First-principles data

skutterudite Sn3Ir2Te3 [R-3]; HSE06; theoretical least direct gap 1.14 eV; theoretical band gap with spin-orbit coupling 1.13 eV
ordered Ga0.5In0.5As0.75Sb0.25 [Fmm2]; HSE06; theoretical band gap 0.40 eV
SrGaAlS4 [P4/nbm], p-type carriers; r2SCAN + SOC; Seebeck coefficient at 300 K (doping 1e+18 per cm³) 653 μV/K; Seebeck coefficient at 300 K (doping 1e+19 per cm³) 455 μV/K; Seebeck coefficient at 300 K (doping 1e+20 per cm³) 259 μV/K; Seebeck coefficient at 300 K (doping 1e+21 per cm³) 78 μV/K
LaPd3Se4 [Pm-3n]; r²SCAN; formation energy -0.99 eV/atom
K2PaV2O7 [C2/m]; HSE06; theoretical least direct gap 1.21 eV; theoretical band gap with spin-orbit coupling 1.03 eV
HfZr2Ir2In3 [Amm2]; r²SCAN; states at Fermi level with spin-orbit coupling 0.32 per eV per atom
Mg3Pd2Ga4 [C2/m]; r²SCAN; states at the Fermi level 0.31 per eV per atom
Hg2TeBr3 (1 0 -2) [P21/c]; r2SCAN+rVV10; surface semilocal electron affinity 4.81 eV; surface semilocal ionisation energy 6.95 eV